formula  symmetry  system  theory  E − E(Cm order, 67% unlike pairs) [meV atom⁻¹]
MgCu2SiSSe3  Cm  Cm order with 50% unlike pairs  PBEsol  22.15